First-principles data

| Compound | Symmetry | Functional | Result |
|---|---|---|---|
| AgScS2 | No. 156 | r2SCAN+rVV10 | cell volume (Z = 1) 82.36 Å³; volume per atom 20.59 Å³ |
| GeSiO4 | Pc | CHGNet 0.3.0+D3(BJ) (machine-learned potential) | cell volume 172.7 Å³; number of atoms in the cell 12; volume per atom 14.39 Å³ |